DFT results

formula; symmetry; method; result
Au2WSiTe5; P-1, #2; r2SCAN+rVV10; "cell volume V 1975 Å³; number of formula units Z 8; volume per atom 27.43 Å³"
In5Si2; P21/m, #11; DFT (r2SCAN); "cell volume V 1767 Å³; number of formula units Z 10"
IrCuB; Fdd2, #43; DFT (r2SCAN); "cell volume V 561.3 Å³; number of formula units Z 16"
LaYAl2O6; Imm2, #44; DFT (r2SCAN); cell volume V (20 atoms) 211.2 Å³
Bi2Sb; P-3m1; r2SCAN+rVV10; cell volume V (Z = 2) 203.8 Å³
InSb4AlN6; P3m1; DFT-PBEsol; cell volume V (12 atoms) 204.2 Å³
BaCu4N2; Cmmm, #65; DFT (r2SCAN); "cell volume V 228.2 Å³; number of formula units Z 2; volume per atom 16.30 Å³"
Sc2GaS; Cmcm, #63; DFT (r2SCAN); "cell volume V 299.4 Å³; number of atoms in the cell 16; volume per atom 18.71 Å³"
Ni2CuIn3; Cmmm, #65; r2SCAN+rVV10; cell volume V (12 atoms) 205.9 Å³
Ti6TlB11; R3m, #160; DFT (r2SCAN); cell volume V (hexagonal axes, 108 atoms) 1058 Å³
chalcopyrite zinc tin nitride; -; r2SCAN+rVV10; cell volume V (Z = 4) 214.4 Å³
Y3Au4; R-3; DFT (r2SCAN); cell volume V (hexagonal axes, 42 atoms) 938.3 Å³
ScInS3; I41/amd, #141; DFT (r2SCAN); "cell volume V (Z = 16) 1874 Å³; volume per atom 23.42 Å³"
rock-salt lithium chloride; Fm-3m, #225; rSCAN; cell volume V (Z = 4) 134.0 Å³
Ba4Ca4GaSn3; P1; DFT-PBEsol; "cell volume V (Z = 1) 437.4 Å³; volume per atom 36.45 Å³"
TaNbN2; Amm2, #38; DFT (r2SCAN); "cell volume V 173.4 Å³; number of formula units Z 4"
GeSi4C5; Cm; PET-OMAD-S (machine-learned potential); "cell volume V 212.8 Å³; number of formula units Z 2"
delta′-dititanium nitride; I41/amd, #141; GFN1-xTB (tight binding); "cell volume V 147.0 Å³; number of atoms in the cell 12; volume per atom 12.25 Å³"
IrCl2F4; P-1; DFT (r2SCAN); "cell volume V 129.4 Å³; number of atoms in the cell 7"
Mg6FeS6O2; I4/mmm, #139; DFT (r2SCAN); cell volume V (Z = 2) 495.8 Å³
Ba7Cu8PtSi16O48; P1, #1; hybrid DFT (HSE06); "cell volume V 1114 Å³; number of atoms in the cell 80"
PdNi2Co2In; P3m1, #156; SevenNet-l3i5 (machine-learned potential); cell volume V (6 atoms) 80.29 Å³
Ga6AlN3As4; Imm2, #44; DFT-PBEsol; cell volume V (28 atoms) 480.5 Å³
MoCo2; Fd-3m, #227; SevenNet-0 (machine-learned potential); "cell volume V 293.8 Å³; number of atoms in the cell 24"
potassium molybdate (K2MoO4); I41/a, #88; DFT (r2SCAN); cell volume V (28 atoms) 576.2 Å³
Nb5IrGa2; I4/mmm, #139; DFT-PBEsol; "cell volume V 260.8 Å³; number of atoms in the cell 16"
Zn4Se3S; P-43m, #215; r2SCANh; "cell volume V 175.4 Å³; number of formula units Z 1"
RuNiAl2; P4/mmm, #123; SevenNet-l3i5 (machine-learned potential); "cell volume V 52.27 Å³; number of atoms in the cell 4; volume per atom 13.07 Å³"
Fe6Co2N; I4/mmm, #139; DFT-PBEsol; cell volume V (18 atoms) 188.0 Å³
InSbSe; Cm, #8; PET-OMat-S+D3(BJ) (machine-learned potential); cell volume V (12 atoms) 395.1 Å³
Fe2Ga; Cmmm, #65; DFT-PBEsol; "cell volume V 70.97 Å³; number of atoms in the cell 6"
RuTi; R-3m, #166; DFT-PBEsol; "cell volume V (hexagonal axes) 84.62 Å³; number of formula units Z 3; volume per atom 14.10 Å³"